Calculated properties

According to r2SCAN+U, Na2NiRhO4 (P2/m) has a resistivity times mean free path along worst axis of 123 ×10⁻¹⁶ Ω m² and a spin polarisation of current of 100 %.